Compound	Symmetry	Case	Method	Remark	Result
tetragonal NaBaAgSnSe₄	I4̄	119Sn Mössbauer spectroscopy	r2SCAN+rVV10	-	Sn Mössbauer shift δ (w.r.t. CaSnO₃ or SnO₂) 1.56 mm/s; electric quadrupole splitting at the tin nucleus -0.16 mm/s; electric field gradient V_zz at Sn 1.90 ×10²¹ V/m²; Sn quadrupolar asymmetry parameter η_Q 0.00
alpha-lanthanum metaborate	-	conduction electrons	r2SCAN + spin-orbit coupling	The electrons are so heavy that they may hop rather than move in bands, which the calculation assumes	absolute Seebeck coefficient S(T = 300 K) at doping level N = 1e+18 cm⁻³ -856 μV/K; absolute Seebeck coefficient S(T = 300 K) at doping level N = 1e+19 cm⁻³ -658 μV/K; absolute Seebeck coefficient S(T = 300 K) at doping level N = 1e+20 cm⁻³ -460 μV/K; absolute Seebeck coefficient S(T = 300 K) at doping level N = 1e+21 cm⁻³ -261 μV/K